Calculated properties

When Gd6S11 (space group P2) is calculated with GGA-PBE, the maximum on-site magnetic moment is 6.89 μB, the spontaneous magnetization is 0.00 T and the min(E$_{non}$-FM) − E$_{FM}$ is -4 meV per magnetic atom.
When Mn2NbAl (space group Fm-3m) is calculated with r2SCAN meta-GGA, the maximum on-site magnetic moment is 3.30 μB, the spontaneous magnetization is 1.01 T, the abs(P(E$_{F}$)) is 2 % and the min(E$_{non}$-FM) − E$_{FM}$ is 80 meV per magnetic atom.
When Li5AgO3 (space group R-3m) is calculated with GGA-PBE, the maximum on-site magnetic moment is 0.42 μB, the spontaneous magnetization is 0.03 T, the abs(P(E$_{F}$)) is 74 % and the min(E$_{non}$-FM) − E$_{FM}$ is 0.0 meV per magnetic atom.
When TiCuGa (space group P6$_{3}$/mmc, #194) is calculated with r2SCAN meta-GGA, the maximum on-site magnetic moment is 0.54 μB, the spontaneous magnetization is 0.00 T, the abs(P(E$_{F}$)) is 0.0 % and the min(E$_{non}$-FM) − E$_{FM}$ is -6 meV per magnetic atom.